SrGa$_{2}$Al (space group Pnma, no. 62) was studied in r²SCAN, where its energy above hull equals 12 meV/atom, its cohesive energy equals 3.25 eV/atom, its states at Fermi level equals 0.27 per eV per atom, its unenhanced Sommerfeld coefficient equals 2.60 mJ/(mol K²) and its density equals 4.63 g/cm³.
Within r²SCAN, Ti2RhSi2 (space group P4/mbm) is found to have an energy above hull of 1 meV/atom, a cohesive energy of 5.76 eV/atom, a states at Fermi level of 0.52 per eV per atom, an unenhanced Sommerfeld coefficient of 6.10 mJ/(mol K²) and a density of 5.83 g/cm³.
Y6Ir5Au (space group Cmmm) was studied in r²SCAN, where its energy above hull equals 13 meV/atom, its cohesive energy equals 6.18 eV/atom, its states at Fermi level equals 0.44 per eV per atom, its unenhanced Sommerfeld coefficient equals 12.4 mJ/(mol K²), its density equals 11.45 g/cm³ and its formation energy with spin-orbit coupling equals -0.848 eV/atom.
Within r²SCAN, Co$_{2}$IrSb$_{6}$ (space group P-31m, no. 162) is found to have an energy above hull of 139 meV/atom, a cohesive energy of 3.64 eV/atom, a states at Fermi level of 0.49 per eV per atom, an unenhanced Sommerfeld coefficient of 10.26 mJ/(mol K²), a density of 8.92 g/cm³ and a formation energy with spin-orbit coupling of -0.100 eV/atom.